First-principles data

crystal & space group & method & magnetic moment [μB/formula unit] \\
\hline
CaAgVO4 & Pnma & r2SCAN & 0.00 \\